* Pb4CdS3Se2 (I4mm, No. 107), (110)-plane biaxial strain: +1.5%: hybrid DFT (HSE06) computed Eg 0.85 eV
* HfTiMn4 (R3m): DFT (r2SCAN) theoretical density 8.29 g cm⁻³, cohesive energy per atom 4.12 eV per atom, N(EF) 0.63 per eV per atom
* Mg5Ga5Sn (P-6m2): DFT (r2SCAN) computed electronic band gap Eg with SOC included 0.00 eV
* BaSr4InAl5 (P-6m2): DFT (r2SCAN) plasma frequency ωp 2.45 eV, r.m.s. Fermi speed 3.49 ×10⁵ m/s, interconnect figure of merit ρλ 31.5 ×10⁻¹⁶ Ω m², smallest intraband plasma frequency 2.35 eV, maximum plasma frequency 2.64 eV, ρ × λ (best axis) 31.5 ×10⁻¹⁶ Ω m²
* Hf2V3Ge (P63/mmc, No. 194): DFT (r2SCAN) Hf 5d orbital occupancy per atom 3.0, band center ε_5d − EF of occupied Hf states -1.66 eV, V 3d orbital occupancy per atom 3.9, band center ε_3d − EF of occupied V states -1.37 eV, Ge 4s orbital occupancy per atom 1.4, band center ε_4s − EF of occupied Ge states -9.25 eV
* Ag3Sn (I4/mmm, No. 139): DFT (r2SCAN) plasma frequency ωp 6.98 eV, r.m.s. Fermi speed 10.6 ×10⁵ m/s, interconnect figure of merit ρλ 11.4 ×10⁻¹⁶ Ω m², smallest intraband plasma frequency 6.49 eV, maximum plasma frequency 7.22 eV, ρ × λ (best axis) 10.9 ×10⁻¹⁶ Ω m²
* O3-type NaFeO2: Boltzmann equation in r2SCAN+U κC/(κP + κC) at T = 300 K (r2SCAN+U phonon BTE) 1.94 %, average frequency-normalised phonon broadening at 300 K from r2SCAN+U Boltzmann transport calculations 2.42 %
* Mn3B4 (Immm), at 600 K: DFT (r2SCAN) cubic force at classical thermal amplitudes (% of harmonic) 20, four-phonon percentage of the total scattering rate of heat-carrying phonons 5, Wigner coherence term as a percentage of total κL 1
* amorphous SnO2, Mo on Sn's site: hybrid DFT (HSE06) (remark: this method missed its lab check; a learned potential made the glass; only 2 of 6 sites gave a value) standard deviation over sites of the vertical charge transition level above the VBM, charge -1 to 0 0.21 eV
* IrS2 (P-3m1, No. 164): optB86b-vdW heat of formation -0.35 eV per atom; vs experiment: IrS2 (Pnma): formation enthalpy -138 kJ/mol
* CaAuAl6 (P4/mmm, No. 123): DFT (r2SCAN) Ca 3d PDOS at EF (states/eV/Ca atom) 0.12, Au 5d PDOS at EF (states/eV/Au atom) 0.016, Al 3p PDOS at EF (states/eV/Al atom) 0.15
* brannerite-type ZnV2O6 (C2/m), interstitial O, in the growth that favours it most: r2SCAN with HSE06 band edges defect formation energy at mid-gap 2.48 eV